DFT results

[DFT (r2SCAN)] U2Ga3Al [P63/mmc]: imaginary dielectric function ε_2 (interband only) at 3 eV = 21, imaginary dielectric function ε_2 (interband only) at 5 eV = 11
[DFT (r2SCAN)] NiPd6Cu [P4/mmm]: imaginary dielectric function ε_2 (interband only) at 0.5 eV = 111, imaginary dielectric function ε_2 (interband only) at 0.75 eV = 63, imaginary dielectric function ε_2 (interband only) at 1 eV = 43, imaginary dielectric function ε_2 (interband only) at 1.25 eV = 32, imaginary dielectric function ε_2 (interband only) at 1.5 eV = 28, imaginary dielectric function ε_2 (interband only) at 2 eV = 18
[DFT (r2SCAN)] Zn2In3Ga9 [Immm]: imaginary dielectric function ε_2 (interband only) at 0.5 eV = 231, imaginary dielectric function ε_2 (interband only) at 0.75 eV = 131, imaginary dielectric function ε_2 (interband only) at 1 eV = 105, imaginary dielectric function ε_2 (interband only) at 1.25 eV = 90, imaginary dielectric function ε_2 (interband only) at 1.5 eV = 67, imaginary dielectric function ε_2 (interband only) at 2 eV = 29
[DFT (r2SCAN)] Sc2PdGa [P4/mmm]: imaginary dielectric function ε_2 (interband only) at 3 eV = 11, imaginary dielectric function ε_2 (interband only) at 5 eV = 13
[DFT (r2SCAN)] BaSr3Cu [Pm-3m]: imaginary dielectric function ε_2 (interband only) at 3 eV = 4.3, imaginary dielectric function ε_2 (interband only) at 5 eV = 1.4
[DFT (r2SCAN)] HfZr3Ge2C2 [P3m1]: imaginary dielectric function ε_2 (interband only) at 3 eV = 13, imaginary dielectric function ε_2 (interband only) at 5 eV = 9.0
[DFT (r2SCAN)] Sr2Zn6Ge3 [P-62m]: imaginary dielectric function ε_2 (interband only) at 0.5 eV = 9.3, imaginary dielectric function ε_2 (interband only) at 0.75 eV = 10, imaginary dielectric function ε_2 (interband only) at 1 eV = 19, imaginary dielectric function ε_2 (interband only) at 1.25 eV = 19, imaginary dielectric function ε_2 (interband only) at 1.5 eV = 15, imaginary dielectric function ε_2 (interband only) at 2 eV = 19
[DFT (r2SCAN)] Ca2ScPt3Si4 [P-4m2]: imaginary dielectric function ε_2 (interband only) at 0.5 eV = 59, imaginary dielectric function ε_2 (interband only) at 0.75 eV = 46, imaginary dielectric function ε_2 (interband only) at 1 eV = 23, imaginary dielectric function ε_2 (interband only) at 1.25 eV = 18, imaginary dielectric function ε_2 (interband only) at 1.5 eV = 13, imaginary dielectric function ε_2 (interband only) at 2 eV = 18
[r²SCAN+rVV10] Ti3SbS8 [R-3m]: imaginary dielectric function ε_2 (interband only) at 0.5 eV = 0.23, imaginary dielectric function ε_2 (interband only) at 0.75 eV = 3.6, imaginary dielectric function ε_2 (interband only) at 1 eV = 11, imaginary dielectric function ε_2 (interband only) at 1.25 eV = 12, imaginary dielectric function ε_2 (interband only) at 1.5 eV = 12, imaginary dielectric function ε_2 (interband only) at 2 eV = 8.7
[DFT (r2SCAN)] Hf6AlSn2 [P-62m]: imaginary dielectric function ε_2 (interband only) at 3 eV = 11, imaginary dielectric function ε_2 (interband only) at 5 eV = 9.3
[DFT (r2SCAN)] Y3Pd2Au [P4/mmm]: imaginary dielectric function ε_2 (interband only) at 3 eV = 4.5, imaginary dielectric function ε_2 (interband only) at 5 eV = 9.8
[DFT (r2SCAN)] Rh2AuSn4 [R-3m]: imaginary dielectric function ε_2 (interband only) at 3 eV = 14, imaginary dielectric function ε_2 (interband only) at 5 eV = 7.4
[DFT (r2SCAN)] CrB-type ScSi: imaginary dielectric function ε_2 (interband only) at 3 eV = 15, imaginary dielectric function ε_2 (interband only) at 5 eV = 12
[DFT (r2SCAN)] In [I4/mmm]: imaginary dielectric function ε_2 (interband only) at 0.5 eV = 54, imaginary dielectric function ε_2 (interband only) at 0.75 eV = 35, imaginary dielectric function ε_2 (interband only) at 1 eV = 25, imaginary dielectric function ε_2 (interband only) at 1.25 eV = 26, imaginary dielectric function ε_2 (interband only) at 1.5 eV = 41, imaginary dielectric function ε_2 (interband only) at 2 eV = 13
[DFT (r2SCAN)] LaZn3In [Cmme]: imaginary dielectric function ε_2 (interband only) at 0.5 eV = 50, imaginary dielectric function ε_2 (interband only) at 0.75 eV = 37, imaginary dielectric function ε_2 (interband only) at 1 eV = 28, imaginary dielectric function ε_2 (interband only) at 1.25 eV = 22, imaginary dielectric function ε_2 (interband only) at 1.5 eV = 17, imaginary dielectric function ε_2 (interband only) at 2 eV = 20
[DFT (r2SCAN)] Rh6Sn5B2 [P-62m]: imaginary dielectric function ε_2 (interband only) at 0.5 eV = 52, imaginary dielectric function ε_2 (interband only) at 0.75 eV = 48, imaginary dielectric function ε_2 (interband only) at 1 eV = 34, imaginary dielectric function ε_2 (interband only) at 1.25 eV = 18, imaginary dielectric function ε_2 (interband only) at 1.5 eV = 20, imaginary dielectric function ε_2 (interband only) at 2 eV = 18
[DFT (r2SCAN)] La6Ag5In [Cmmm]: imaginary dielectric function ε_2 (interband only) at 0.5 eV = 67, imaginary dielectric function ε_2 (interband only) at 0.75 eV = 38, imaginary dielectric function ε_2 (interband only) at 1 eV = 28, imaginary dielectric function ε_2 (interband only) at 1.25 eV = 24, imaginary dielectric function ε_2 (interband only) at 1.5 eV = 20, imaginary dielectric function ε_2 (interband only) at 2 eV = 13
[DFT (r2SCAN)] Mg4Rh7P6 [Im-3m]: imaginary dielectric function ε_2 (interband only) at 0.5 eV = 25, imaginary dielectric function ε_2 (interband only) at 0.75 eV = 22, imaginary dielectric function ε_2 (interband only) at 1 eV = 26, imaginary dielectric function ε_2 (interband only) at 1.25 eV = 17, imaginary dielectric function ε_2 (interband only) at 1.5 eV = 21, imaginary dielectric function ε_2 (interband only) at 2 eV = 31
[DFT (r2SCAN)] Sr2Au12Zn5 [R-3m]: imaginary dielectric function ε_2 (interband only) at 0.5 eV = 113, imaginary dielectric function ε_2 (interband only) at 0.75 eV = 75, imaginary dielectric function ε_2 (interband only) at 1 eV = 43, imaginary dielectric function ε_2 (interband only) at 1.25 eV = 32, imaginary dielectric function ε_2 (interband only) at 1.5 eV = 20, imaginary dielectric function ε_2 (interband only) at 2 eV = 9.1
[DFT (r2SCAN)] CuPd2S4 [Cmmm]: imaginary dielectric function ε_2 (interband only) at 0.5 eV = 8.2, imaginary dielectric function ε_2 (interband only) at 0.75 eV = 12, imaginary dielectric function ε_2 (interband only) at 1 eV = 19, imaginary dielectric function ε_2 (interband only) at 1.25 eV = 22, imaginary dielectric function ε_2 (interband only) at 1.5 eV = 23, imaginary dielectric function ε_2 (interband only) at 2 eV = 23
[DFT (r2SCAN)] Ru4Zn3 [I4/mmm]: imaginary dielectric function ε_2 (interband only) at 3 eV = 34, imaginary dielectric function ε_2 (interband only) at 5 eV = 7.5
[DFT (r2SCAN)] TiNbCP [P-3m1]: imaginary dielectric function ε_2 (interband only) at 3 eV = 15, imaginary dielectric function ε_2 (interband only) at 5 eV = 10
[DFT (r2SCAN)] MgNiRhZn [F-43m]: imaginary dielectric function ε_2 (interband only) at 0.5 eV = 23, imaginary dielectric function ε_2 (interband only) at 0.75 eV = 25, imaginary dielectric function ε_2 (interband only) at 1 eV = 28, imaginary dielectric function ε_2 (interband only) at 1.25 eV = 27, imaginary dielectric function ε_2 (interband only) at 1.5 eV = 24, imaginary dielectric function ε_2 (interband only) at 2 eV = 18
[DFT (r2SCAN)] Sm3Cu4Ge4 [Immm]: imaginary dielectric function ε_2 (interband only) at 0.5 eV = 32, imaginary dielectric function ε_2 (interband only) at 0.75 eV = 20, imaginary dielectric function ε_2 (interband only) at 1 eV = 15, imaginary dielectric function ε_2 (interband only) at 1.25 eV = 14, imaginary dielectric function ε_2 (interband only) at 1.5 eV = 24, imaginary dielectric function ε_2 (interband only) at 2 eV = 16
[DFT (r2SCAN)] Mg4AuSn2 [Cmmm]: imaginary dielectric function ε_2 (interband only) at 0.5 eV = 125, imaginary dielectric function ε_2 (interband only) at 0.75 eV = 74, imaginary dielectric function ε_2 (interband only) at 1 eV = 36, imaginary dielectric function ε_2 (interband only) at 1.25 eV = 21, imaginary dielectric function ε_2 (interband only) at 1.5 eV = 18, imaginary dielectric function ε_2 (interband only) at 2 eV = 20
[DFT (r2SCAN)] Y5Se4S [I4/mmm]: imaginary dielectric function ε_2 (interband only) at 3 eV = 1.2, imaginary dielectric function ε_2 (interband only) at 5 eV = 5.5
[DFT (r2SCAN)] Sc6MoBi2 [P-62m]: imaginary dielectric function ε_2 (interband only) at 0.5 eV = 46, imaginary dielectric function ε_2 (interband only) at 0.75 eV = 35, imaginary dielectric function ε_2 (interband only) at 1 eV = 26, imaginary dielectric function ε_2 (interband only) at 1.25 eV = 23, imaginary dielectric function ε_2 (interband only) at 1.5 eV = 26, imaginary dielectric function ε_2 (interband only) at 2 eV = 17
[DFT (r2SCAN)] CaAgO2 [C2/m]: imaginary dielectric function ε_2 (interband only) at 0.5 eV = 23, imaginary dielectric function ε_2 (interband only) at 0.75 eV = 35, imaginary dielectric function ε_2 (interband only) at 1 eV = 20, imaginary dielectric function ε_2 (interband only) at 1.25 eV = 10, imaginary dielectric function ε_2 (interband only) at 1.5 eV = 6.7, imaginary dielectric function ε_2 (interband only) at 2 eV = 7.2
[DFT (r2SCAN)] TcTeS [F-43m]: imaginary dielectric function ε_2 (interband only) at 0.5 eV = 4.3, imaginary dielectric function ε_2 (interband only) at 0.75 eV = 4.8, imaginary dielectric function ε_2 (interband only) at 1 eV = 7.8, imaginary dielectric function ε_2 (interband only) at 1.25 eV = 14, imaginary dielectric function ε_2 (interband only) at 1.5 eV = 15, imaginary dielectric function ε_2 (interband only) at 2 eV = 17
[DFT (r2SCAN)] Y3Ag2Zn [P4/mmm]: imaginary dielectric function ε_2 (interband only) at 3 eV = 6.9, imaginary dielectric function ε_2 (interband only) at 5 eV = 4.7
[DFT (r2SCAN)] Sr2AgGa3Al4 [P-4m2]: imaginary dielectric function ε_2 (interband only) at 3 eV = 21, imaginary dielectric function ε_2 (interband only) at 5 eV = 5.0
[DFT (r2SCAN)] Au5Zn4Sn [P4/mmm]: imaginary dielectric function ε_2 (interband only) at 3 eV = 7.2, imaginary dielectric function ε_2 (interband only) at 5 eV = 3.8